{"formula": "orthorhombic V-Pb compound V5Pb", "sg": "Cmmm, orthorhombic", "xc": "PET-OMat-S (machine-learned potential)", "unit cell volume [Å³]": 181.6, "number of atoms in the cell": 12}
{"formula": "rhombohedral ordered Mg0.5Cd0.5O", "sg": "R-3m, rhombohedral", "xc": "DFT-LDA", "unit cell volume (hexagonal axes, 12 atoms) [Å³]": 130.0}
{"formula": "monoclinic lithium barium cadmium germanide (Li2BaCd2Ge2)", "sg": "C2/m, monoclinic", "xc": "DFT (PBEsol)", "volume of the unit cell [Å³]": 308.6, "number of formula units Z": 2, "volume per atom [Å³]": 22.04}
{"formula": "orthorhombic cobalt nickel silicide (Co3NiSi8)", "sg": "Cmmm, orthorhombic", "xc": "PET-OMat-S (machine-learned potential)", "cell volume (24 atoms) [Å³]": 308.4, "volume per atom [Å³]": 12.85}
{"formula": "quadruple perovskite SrCu3Sn4O12", "xc": "r2SCAN meta-GGA", "unit cell volume (Z = 2) [Å³]": 458.0}
{"formula": "tetragonal Sc-W-Mo compound ScWMo2", "sg": "P4/nmm, tetragonal", "xc": "DFT (PBEsol)", "volume of the unit cell (8 atoms) [Å³]": 137.0}
{"formula": "trigonal Ho2CF2", "sg": "P-3m1, trigonal", "xc": "r2SCAN+rVV10", "volume of the conventional unit cell [Å³]": 70.65, "number of formula units Z": 1}
{"formula": "SrTiO3", "sg": "R-3", "xc": "r2SCAN+rVV10", "unit-cell volume (hexagonal axes, 30 atoms) [Å³]": 392.7}
{"formula": "orthorhombic Ta3N5", "xc": "r2SCAN+D3", "unit cell volume [Å³]": 406.4, "number of formula units Z": 4}
{"formula": "GeSiN2O", "sg": "Cm", "xc": "DFT (PBEsol)", "volume of the conventional unit cell (Z = 4) [Å³]": 258.6}
{"formula": "orthorhombic Y2TeO6", "sg": "P212121, orthorhombic", "xc": "r2SCAN meta-GGA", "unit-cell volume [Å³]": 474.8, "number of formula units Z": 4}
{"formula": "tetragonal Pb3Sn2SeTe4", "sg": "I4mm, tetragonal", "xc": "HSE06 hybrid DFT", "unit-cell volume (20 atoms) [Å³]": 657.5}